DFT results

Within MACE-MPA-0 (machine-learned potential), cobalt chromium selenide (CoCr2Se4) (space group #12) is found to have a volume of the unit cell of 259.1 Å³ and a number of formula units Z of 2. Within DFT (LDA), the Ti-Nb-Co-Al compound TiNbCo5Al (space group #25) is found to have a volume of the unit cell (8 atoms) of 91.77 Å³. Within r2SCAN+U, Fe3VO6 (space group R32) is found to have a volume of the unit cell (hexagonal axes, 60 atoms) of 609.0 Å³. Y6Sn2AsTe3 (space group C2/m) was studied in r2SCAN+rVV10, where its volume of the unit cell (24 atoms) equals 690.5 Å³. the Co-Pt-Pd-Ni compound Co3Pt2Pd2Ni (space group #115) was studied in EAM (force field), where its volume of the unit cell (8 atoms) equals 103.3 Å³ and its volume per atom equals 12.91 Å³. Within MACE-MPA-0 (machine-learned potential), CoRuAl2 (space group Fm-3m) is found to have a volume of the unit cell (Z = 4) of 201.8 Å³ and a volume per atom of 12.61 Å³. Within optB88-vdW, ZnB4Pb (space group #47) (remark: doubtful: it relaxed to a cell whose proportions differ from the given one's by over 8%) is found to have a volume of the unit cell of 73.49 Å³ and a number of atoms in the cell of 6. Within DFT (LDA), barium tungsten indium oxide (Ba2WInO6) (space group #225) is found to have a volume of the unit cell (Z = 4) of 541.9 Å³. Within BLYP, Ga3Al3Sb4As2 (space group Pmm2) is found to have a volume of the unit cell of 358.5 Å³, a number of atoms in the cell of 12 and a volume per atom of 29.87 Å³. Pt4As7Sb (space group #146) was studied in MACE-MPA-0 (machine-learned potential), where its volume of the unit cell (hexagonal axes) equals 686.4 Å³ and its number of formula units Z equals 3. scandium aluminum boride (ScAl2B6) (space group #191) was studied in MACE-MPA-0 (machine-learned potential), where its volume of the unit cell (Z = 1) equals 78.90 Å³ and its volume per atom equals 8.767 Å³. Within DFT (PBE), FeSi-type cobalt monosilicide is found to have a volume of the unit cell of 86.74 Å³ and a number of atoms in the cell of 8. Within revPBE+D3, pyrite-type manganese ditelluride (remark: D3 may have made this false) is found to have a volume of the unit cell of 267.2 Å³ and a number of atoms in the cell of 12. Fe2Rh2Pd3 (space group R3m) was studied in MACE-MPA-0 (machine-learned potential), where its volume of the unit cell (hexagonal axes, 21 atoms) equals 301.3 Å³. Within HSE06+D3, C5FeO5 (space group #15) is found to have a volume of the unit cell of 699.5 Å³ and a number of atoms in the cell of 44. magnesium orthostannate (Mg2SnO4) (space group #12) was studied in DFT (r2SCAN), where its volume of the unit cell (Z = 2) equals 159.8 Å³.